Computed values

## Rb3Au3Sb2 in R-3m, temperature: 600, carriers: holes, doping: 19
DFT-r2SCAN results
valence-band deformation potential: 1.0 eV
AMSET input high-frequency relative permittivity: 8.1

## Ac2O2Te in I4/mmm, tetragonal, temperature: 300, bands: hse06, carriers: holes, doping: 19
strained cells' levels (r²SCAN, without spin-orbit coupling) results
valence-band deformation potential: 4.9 eV

## Be2PdS3 in P-4m2, tetragonal
strained cells' levels (r²SCAN, without spin-orbit coupling) results
valence-band deformation potential: 0.6 eV